| crystal | space group | functional | G-modulus [GPa] | modulus of elasticity [GPa] | Poisson's ratio ν | crystal density [g/cm3] | bulk modulus −V(∂P/∂V) [GPa] | universal anisotropy index (5G_V/GR + KV/KR − 6) |
|---|---|---|---|---|---|---|---|---|
| silver indium aluminum selenide (AgIn4AlSe8) | P-42m | r2SCAN+rVV10 | 15.6 | 40.5 | 0.30 | 5.26 | 33.4 | 0.90 |